Formula  Space group  Functional  Result
LuNi4P2  P42/mnm, tetragonal  r2SCAN  unit cell volume 173.3 Å³; number of formula units Z 2
KAsBr4  C2/c, monoclinic  r²SCAN+rVV10  conventional cell volume (24 atoms) 771.6 Å³